## La2Zn6Ge3 in P-62m, hexagonal
r2SCAN meta-GGA results
cell volume V (11 atoms): 210.0 Å³

## GaAlN2 in Pmc21
r2SCAN meta-GGA results
unit cell volume (8 atoms): 87.25 Å³

## lithium nitrate in R-3c, rhombohedral
r2SCAN meta-GGA results
unit cell volume (hexagonal axes): 283.3 Å³
number of formula units Z: 6

## GaAl4N2As3 in R3m, rhombohedral
r2SCAN meta-GGA results
unit cell volume (hexagonal axes): 524.3 Å³
number of atoms in the cell: 30
volume per atom: 17.48 Å³

## zinc metavanadate in P-31m, trigonal
r2SCAN meta-GGA results
unit-cell volume: 89.73 Å³
number of formula units Z: 1

## InAl3N4 in P-6m2, hexagonal
GGA-PBE results
unit-cell volume: 92.63 Å³
number of formula units Z: 1
volume per atom: 11.58 Å³

## Pb5SnS5Se in P3m1
GGA-PBEsol results
unit cell volume (Z = 1): 309.3 Å³

## Ag8GeS6 in Pna2_1, orthorhombic
revPBE+D3 results
volume of the conventional unit cell: 1135 Å³
number of atoms in the cell: 60

## Sr2SnTiO6 in I4/m, tetragonal
GGA-PBE results
volume of the conventional unit cell (Z = 2): 258.5 Å³
volume per atom: 12.93 Å³

## Hf3Zr3Ta2N2 in Fmmm
HSE06 hybrid DFT results
volume of the conventional unit cell: 712.6 Å³
number of formula units Z: 4

## CoSO4·H2O in C2/c, monoclinic
GGA-PBE results
cell volume: 369.4 Å³
number of atoms in the cell: 36

## C15 CaPd2
r2SCAN meta-GGA results
unit cell volume: 451.0 Å³
number of formula units Z: 8